MgOY3 (Pm-3m) by DFT (r2SCAN) => ωp 3.00 eV, vF,rms 4.19 ×10⁵ m/s, product of resistivity and mean free path 23.2 ×10⁻¹⁶ Ω m²